Simulation summary

Compound & Symmetry & Theory & Result \\
\hline
Sm₅Rh₄ & Pnma, #62 & r²SCAN & d_NN(Rh–Rh) 2.68 angstrom; distance between the nearest samarium and rhodium atoms 2.75 angstrom \\
LaAmZr2O7 & Imma & r²SCAN & distance between the nearest zirconium and oxygen atoms 2.10 angstrom; distance between the nearest americium and oxygen atoms 2.29 angstrom; distance between the nearest lanthanum and oxygen atoms 2.36 angstrom \\
W₃Mn₈Al & P3m1, #156 & r²SCAN & d_NN(Mn–Mn) 2.33 angstrom; distance between the nearest tungsten and manganese atoms 2.76 angstrom; d_NN(W–W) 2.76 angstrom; distance between the nearest manganese and aluminum atoms 2.80 angstrom \\
La₂Cu₄ZnSi₃ & P-4m2, #115 & r²SCAN & distance between the nearest copper and silicon atoms 2.40 angstrom; distance between the nearest copper and zinc atoms 2.45 angstrom; distance between the nearest lanthanum and silicon atoms 3.16 angstrom \\
Rb₃Rh₂Br₉ & P6₃/mmc, #194 & r2SCAN+rVV10 & distance between the nearest rhodium and bromine atoms 2.45 angstrom; distance between the nearest rubidium and bromine atoms 3.55 angstrom \\
Li₂ThTe₃ & C2/m, #12 & r2SCAN+rVV10 & distance between the nearest lithium and tellurium atoms 3.02 angstrom; distance between the nearest thorium and tellurium atoms 3.12 angstrom \\
PdCu₆Sn & P-6m2, #187 & r²SCAN & d_NN(Cu–Cu) 2.52 angstrom; distance between the nearest copper and tin atoms 2.66 angstrom; distance between the nearest palladium and copper atoms 2.66 angstrom \\
Zr₃NbIn₂ & Cmmm, #65 & r²SCAN & distance between the nearest zirconium and niobium atoms 2.95 angstrom; distance between the nearest zirconium and indium atoms 3.02 angstrom \\
Li₂CaHfCl₈ & P-1, #2 & r2SCAN+rVV10 & distance between the nearest lithium and chlorine atoms 2.32 angstrom; distance between the nearest hafnium and chlorine atoms 2.42 angstrom; distance between the nearest calcium and chlorine atoms 2.66 angstrom \\
K₂MnBr₂F₂ & I4/mmm, #139 & r2SCAN+U & distance between the nearest manganese and fluorine atoms 2.20 angstrom; distance between the nearest manganese and bromine atoms 2.65 angstrom; distance between the nearest potassium and fluorine atoms 2.93 angstrom \\
Ca₃Ni₃Ge & Cmcm, #63 & r²SCAN & d_NN(Ni–Ni) 2.40 angstrom; distance between the nearest nickel and germanium atoms 2.41 angstrom; distance between the nearest calcium and nickel atoms 2.78 angstrom \\
La₃Pt₂Sn₄ & C2/m, #12 & r²SCAN & distance between the nearest platinum and tin atoms 2.61 angstrom; distance between the nearest lanthanum and platinum atoms 3.18 angstrom \\